We ran PBEsol on CaAuSb in P6_3/mmc, #194 (remark: without LO-TO splitting) and found that its top zone-centre optical mode is 197 cm⁻¹.
We ran PBEsol on Al5P2As2Sb in I-4m2, #119 (remark: without LO-TO splitting) and found that its top zone-centre optical mode is 427 cm⁻¹.
When RbCl3 in P6_3/mmc, #194 is calculated with r2SCAN+rVV10 (remark: without LO-TO splitting), the top zone-centre optical mode is 250 cm⁻¹.
We ran r2SCAN+rVV10 on LiIn2Te3I in Cm, #8 (remark: without LO-TO splitting) and found that its top zone-centre optical mode is 330 cm⁻¹.
We ran r2SCAN+rVV10 on TlSr2AsTe4 in Cm, #8 (remark: without LO-TO splitting) and found that its top zone-centre optical mode is 176 cm⁻¹.
We ran r2SCAN+rVV10 on Lu2CdTe4 in Fd-3m, #227 (remark: without LO-TO splitting) and found that its top zone-centre optical mode is 166 cm⁻¹.
We ran r2SCAN on alpha-lithium metagallate (remark: without LO-TO splitting) and found that its top zone-centre optical mode is 593 cm⁻¹.
When InGaN2 in P-4m2, #115 is calculated with PBEsol (remark: without LO-TO splitting), the top zone-centre optical mode is 634 cm⁻¹.